DFT results

Co3NiSi4 [Pm] by DFT-r2SCAN (remark: the magnetic order is undecided) -> largest atomic magnetic moment 0.71 μB, saturation magnetization 0.00 T, magnitude of the spin polarisation of the Fermi-level density of states 0.00 %
SrLa2CoO6 [P2_1, No. 4] by r2SCAN+U (remark: the magnetic order is undecided) -> largest atomic magnetic moment 2.98 μB, saturation magnetization 0.00 T, ferromagnetic stabilization energy relative to the lowest competing magnetic order 0.0 meV per magnetic atom
Ni5Sb4O15 [P-3, No. 147] by DFT-HSE06 -> largest atomic magnetic moment 1.72 μB, saturation magnetization 0.00 T, ferromagnetic stabilization energy relative to the lowest competing magnetic order -8 meV per magnetic atom
orthorhombic copper metagermanate by r2SCAN+U+rVV10 -> largest atomic magnetic moment 0.73 μB, saturation magnetization 0.00 T, ferromagnetic stabilization energy relative to the lowest competing magnetic order -13.9 meV per magnetic atom
stannite-type copper cobalt germanium sulfide by DFT-r2SCAN -> largest atomic magnetic moment 2.26 μB, saturation magnetization 0.00 T, ferromagnetic stabilization energy relative to the lowest competing magnetic order -28 meV per magnetic atom
NiS [Fm-3m] by DFT-r2SCAN -> largest atomic magnetic moment 1.23 μB, saturation magnetization 0.00 T, ferromagnetic stabilization energy relative to the lowest competing magnetic order -268 meV per magnetic atom [measured: NiS (nickel arsenide structure, P63/mmc): ordered moment 1.7 μB (for Ni, low-temperature antiferromagnetic phase)]
Ni9Pt7 [R-3m, No. 166] by DFT-r2SCAN -> largest atomic magnetic moment 1.01 μB, saturation magnetization 0.53 T, magnitude of the spin polarisation of the Fermi-level density of states 49 %, ferromagnetic stabilization energy relative to the lowest competing magnetic order 16 meV per magnetic atom
Mn3Fe3Ga2 [Pmmm] by DFT-r2SCAN -> largest atomic magnetic moment 3.41 μB, saturation magnetization 0.00 T, magnitude of the spin polarisation of the Fermi-level density of states 0.00 %, ferromagnetic stabilization energy relative to the lowest competing magnetic order -14 meV per magnetic atom
Mn22CuB6 [Fm-3m, No. 225] by DFT-r2SCAN -> largest atomic magnetic moment 3.52 μB, saturation magnetization 0.15 T, magnitude of the spin polarisation of the Fermi-level density of states 19 %, ferromagnetic stabilization energy relative to the lowest competing magnetic order -247.1 meV per magnetic atom
CoIr2S5 [P21/m] by r2SCAN+rVV10 -> largest atomic magnetic moment 1.70 μB, saturation magnetization 0.00 T, ferromagnetic stabilization energy relative to the lowest competing magnetic order -37 meV per magnetic atom
CuNiRu2O6 [P-1, No. 2] by r2SCAN+U -> largest atomic magnetic moment 1.69 μB, saturation magnetization 0.11 T
ZrNi4In [F-43m, No. 216] by DFT-r2SCAN (remark: the magnetic order is undecided) -> largest atomic magnetic moment 0.08 μB, saturation magnetization 0.04 T, magnitude of the spin polarisation of the Fermi-level density of states 19 %, ferromagnetic stabilization energy relative to the lowest competing magnetic order 0.0 meV per magnetic atom